Simulation summary

Q: What does r²SCAN+U give for KUSiO5 (space group No. 15)?
A: The average QTAIM charge of K is 0.86 e, the average QTAIM charge of U is 2.93 e, the average QTAIM charge of Si is 3.31 e and the average QTAIM charge of O is -1.42 e.

Q: What does DFT (r2SCAN) give for RbK2CuF8 (space group P2/m)?
A: The average QTAIM charge of Rb is 0.93 e, the average QTAIM charge of K is 0.91 e, the average QTAIM charge of Cu is 1.81 e and the average QTAIM charge of F is -0.57 e.

Q: What does DFT (r2SCAN) give for LaPdAuSn2 (space group P21/m)?
A: The average QTAIM charge of La is 1.59 e, the average QTAIM charge of Pd is -1.04 e, the average QTAIM charge of Au is -0.92 e and the average QTAIM charge of Sn is 0.18 e.

Task: estimate the r²SCAN+rVV10 result for Sr2CdAsP (space group No. 36).
Answer: average QTAIM charge of Sr 1.42 e, average QTAIM charge of Cd 0.31 e, average QTAIM charge of As -1.59 e and average QTAIM charge of P -1.55 e

Q: What does r²SCAN+rVV10 give for KHg2SeBr8 (space group No. 2)?
A: The average QTAIM charge of K is 0.85 e, the average QTAIM charge of Hg is 0.71 e, the average QTAIM charge of Se is 0.70 e and the average QTAIM charge of Br is -0.37 e.

Task: estimate the DFT (r2SCAN) result for EuCu2Ge2 (space group I4/mmm).
Answer: average QTAIM charge of Eu 1.37 e, average QTAIM charge of Cu -0.14 e and average QTAIM charge of Ge -0.55 e

Task: estimate the DFT (r2SCAN) result for Ni15PtZn4 (space group No. 123).
Answer: average QTAIM charge of Ni -0.04 e, average QTAIM charge of Pt -0.64 e and average QTAIM charge of Zn 0.31 e

Q: What does DFT (r2SCAN) give for Zr3NiRh2Al3 (space group No. 189)?
A: The average QTAIM charge of Zr is 1.57 e, the average QTAIM charge of Ni is -2.97 e, the average QTAIM charge of Rh is -2.47 e and the average QTAIM charge of Al is 1.07 e.